First-principles data

| Formula | Space group | Method | Conventional cell volume (3 atoms) [Å³] |
|---|---|---|---|
| trigonal PtIr₂ | P-3m1, No. 164 | HSE06 | 43.11 |